Calculated properties

Task: estimate the r2SCAN+U result for tavorite-type V(PO4)F (temperature: 600 K).
Answer: median mean free path of heat carriers 10 nm, median vg of heat-carrying phonons 3.6 km/s and τ_median of heat-conducting phonons 2.6 ps

Task: estimate the r²SCAN result for Sr2CoGa3 [P63/mmc].
Answer: magnetization M 0.00 μB/atom

Task: estimate the r2SCAN+SOC result for electron carriers in cassiterite (SnO2).
Answer: maximum PF/τ at 300 K 1.9 ×10¹⁰ W/(m K² s), maximum PF/τ at 600 K 5.3 ×10¹⁰ W/(m K² s) and maximum PF/τ at 900 K 9.7 ×10¹⁰ W/(m K² s)

Q: What does r²SCAN give for ScIrSn [P-62m]?
A: The imaginary part of the dielectric constant due to interband transitions at 0.5 eV is 37, the imaginary part of the dielectric constant due to interband transitions at 0.75 eV is 14, the imaginary part of the dielectric constant due to interband transitions at 1 eV is 5.5, the imaginary part of the dielectric constant due to interband transitions at 1.25 eV is 6.1, the imaginary part of the dielectric constant due to interband transitions at 1.5 eV is 9.5 and the imaginary part of the dielectric constant due to interband transitions at 2 eV is 16.

Q: What does r²SCAN give for Ca3Mg7Ir4 [C2/m]?
A: The imaginary part of the dielectric constant due to interband transitions at 3 eV is 12 and the imaginary part of the dielectric constant due to interband transitions at 5 eV is 2.9.

Q: What does r²SCAN give for an ErCoC2(1 0 0) slab [Amm2] (a half layer of Er termination above CoC2)?
A: The vacuum work function is 2.25 eV.

Q: What does r²SCAN give for Zr2Pt2GaBi [I-42d]?
A: The band gap pressure coefficient is 11.5 meV/GPa, the calculated band gap volume deformation potential is -1.56 eV, the calculated direct-gap volume deformation potential aV is -1.56 eV and the modulus of hydrostatic compression is 136 GPa.

Task: estimate the r2SCAN+rVV10 result for RbTlAl2Cl8 [R-3].
Answer: mh (∥ ab) 3.5 m₀ and c-axis hole mass mh,c 34 m₀